Computed values

[r²SCAN] Mg3Ga8Al2Sn3P16 [P-42c]: volume of the conventional unit cell = 1406 Å³, number of formula units Z = 2